r²SCAN+rVV10 gives glassy Si36.6B3.2O24.7N35.5 (remark: a learned potential made the glass) an electronic dielectric constant of 3.27 and a static dielectric constant of 6.43. r²SCAN+rVV10 gives glassy Bi20.9Pb15.1Zr5.9O58.2 (remark: a learned potential made the glass; the cells have voids) an electronic dielectric constant of 4.90 and a static dielectric constant of 25.7.